r²SCAN predicts that CrGa₃Mg₂ (space group Cmcm, No. 63) has a Cr 3d partial density of states at the Fermi level per eV per Cr atom of 0.47, a Ga 4s partial density of states at the Fermi level per eV per Ga atom of 0.039 and a Ga 4p partial density of states at the Fermi level per eV per Ga atom of 0.25.

r²SCAN predicts that NO₂SrW (space group P1, No. 1) has a Sr 4d partial density of states at the Fermi level per eV per Sr atom of 0.028, a W 5d partial density of states at the Fermi level per eV per W atom of 0.55, an O 2p partial density of states at the Fermi level per eV per O atom of 0.054 and a N 2p partial density of states at the Fermi level per eV per N atom of 0.055.

r²SCAN predicts that Si₂SrZn₆ (space group P4/mmm, No. 123) has a Sr 4d partial density of states at the Fermi level per eV per Sr atom of 0.24, a Zn 3d partial density of states at the Fermi level per eV per Zn atom of 0.007 and a Si 3p partial density of states at the Fermi level per eV per Si atom of 0.21.

r²SCAN gives DyIrSi₃ (space group I4mm, No. 107) a Dy 5d partial density of states at the Fermi level per eV per Dy atom of 0.22, an Ir 5d partial density of states at the Fermi level per eV per Ir atom of 0.22 and a Si 3p partial density of states at the Fermi level per eV per Si atom of 0.18.

r2SCAN+rVV10 predicts that Bi₃In₂Sr₃ (space group Cmcm, No. 63) has a Sr 4d partial density of states at the Fermi level per eV per Sr atom of 0.17, an In 5s partial density of states at the Fermi level per eV per In atom of 0.046, an In 5p partial density of states at the Fermi level per eV per In atom of 0.17, a Bi 6s partial density of states at the Fermi level per eV per Bi atom of 0.021 and a Bi 6p partial density of states at the Fermi level per eV per Bi atom of 0.20.

r²SCAN predicts that Ga₂Pd₉V (space group P4/mmm, No. 123) has a V 3d partial density of states at the Fermi level per eV per V atom of 1.62, a Pd 4d partial density of states at the Fermi level per eV per Pd atom of 0.63, a Ga 4s partial density of states at the Fermi level per eV per Ga atom of 0.091 and a Ga 4p partial density of states at the Fermi level per eV per Ga atom of 0.098.

r²SCAN predicts that Ta2V4Ge3C3 (space group C2/c) has a Ta 5d partial density of states at the Fermi level per eV per Ta atom of 0.43, a V 3d partial density of states at the Fermi level per eV per V atom of 1.00, a Ge 4s partial density of states at the Fermi level per eV per Ge atom of 0.034, a Ge 4p partial density of states at the Fermi level per eV per Ge atom of 0.21 and a C 2p partial density of states at the Fermi level per eV per C atom of 0.075.

r²SCAN predicts that Ba2EuO4 (space group I4/mmm) has a Ba 5d partial density of states at the Fermi level per eV per Ba atom of 0.002, a Eu 5d partial density of states at the Fermi level per eV per Eu atom of 0.019, a Eu 4f partial density of states at the Fermi level per eV per Eu atom of 0.70 and an O 2p partial density of states at the Fermi level per eV per O atom of 0.076.

r²SCAN predicts that CrNi9Sb2 (space group P4/mmm) has a Cr 3d partial density of states at the Fermi level per eV per Cr atom of 1.58, a Ni 3d partial density of states at the Fermi level per eV per Ni atom of 0.68, a Sb 5s partial density of states at the Fermi level per eV per Sb atom of 0.022 and a Sb 5p partial density of states at the Fermi level per eV per Sb atom of 0.27.

r²SCAN gives Mg₂RuSc₃ (space group Cmmm, No. 65) a Sc 3d partial density of states at the Fermi level per eV per Sc atom of 0.43 and a Ru 4d partial density of states at the Fermi level per eV per Ru atom of 0.16.

r2SCAN+U+rVV10 gives Ca4Cu3Am2O8Cl4 (space group I4/mmm) a Ca 3d partial density of states at the Fermi level per eV per Ca atom of 0.004, a Cu 3d partial density of states at the Fermi level per eV per Cu atom of 0.22, an Am 6d partial density of states at the Fermi level per eV per Am atom of 0.017, an Am 5f partial density of states at the Fermi level per eV per Am atom of 1.44, an O 2p partial density of states at the Fermi level per eV per O atom of 0.089 and a Cl 3p partial density of states at the Fermi level per eV per Cl atom of 0.004.

r²SCAN predicts that Pd5Ag2Zn (space group I4/mmm) has a Pd 4d partial density of states at the Fermi level per eV per Pd atom of 0.79, an Ag 4d partial density of states at the Fermi level per eV per Ag atom of 0.065 and a Zn 3d partial density of states at the Fermi level per eV per Zn atom of 0.004.